Computed values

LiIn3P2Se2 (P-4m2); LDA; conventional cell volume (Z = 1) 197.4 Å³
B1 CsF; r²SCAN; cell volume V (Z = 4) 217.5 Å³; volume per atom 27.19 Å³
InAl3P3As (Cm); PBEsol; volume of the conventional unit cell (16 atoms) 354.7 Å³
ZnAl2Te4 (I-4); r²SCAN; unit-cell volume 434.8 Å³; number of atoms in the cell 14